Crystal  Space group  Functional  Result
LiCuSc2Se4  Pm, No. 6  r²SCAN+rVV10  cell volume 170.3 Å³; number of formula units Z 1; volume per atom 21.29 Å³
In2GaAs3  Imm2, No. 44  SevenNet-l3i5 (machine-learned potential)  unit-cell volume (12 atoms) 331.7 Å³
delta-WN  P-6m2  SCAN  unit cell volume (Z = 1) 20.09 Å³
Ca3Ag11  Immm, No. 71  r2SCAN  volume of the unit cell (Z = 2) 597.5 Å³; volume per atom 21.34 Å³
Na2SnP2  Pnma, No. 62  r²SCAN+rVV10  volume of the unit cell 464.4 Å³; number of atoms in the cell 20; volume per atom 23.22 Å³
Mg2ReH6  Fm-3m, No. 225  r2SCAN  cell volume V 308.9 Å³; number of atoms in the cell 36
SnC  P63mc, No. 186  r2SCAN  volume of the conventional unit cell 192.9 Å³; number of atoms in the cell 12; volume per atom 16.07 Å³
MnCl2  C2/m  rVV10  volume of the conventional unit cell (6 atoms) 136.1 Å³
Zn4PF5  P-4m2, No. 115  r²SCAN+rVV10  unit-cell volume 1115 Å³; number of atoms in the cell 80
ordered Sr0.6Ca0.4O  P21/m, No. 11  r2SCAN  cell volume V 315.8 Å³; number of atoms in the cell 20
Cu2CdSnSe3Te  Cm, No. 8  PBEsol  unit cell volume (16 atoms) 405.0 Å³
TiVGe2Si2  F222  LDA  volume of the unit cell 328.2 Å³; number of atoms in the cell 24; volume per atom 13.68 Å³